Calculated properties

Within r2SCAN, cubic ordered AlSb0.75As0.25 in P-43m is found to have a NLO coefficient d_powder of 43.5 pm/V, a maximum SHG coefficient d for parallel pump and harmonic polarizations of 59.4 pm/V, an index of refraction of 3.129 and a Miller's ratio of 0.064 pm/V. Within r2SCAN, monoclinic Na2C2O4N8·3H2O in C2 is found to have a NLO coefficient d_powder of 2.06 pm/V, a maximum SHG coefficient d for parallel pump and harmonic polarizations of 3.28 pm/V and a Miller's ratio of 0.321 pm/V.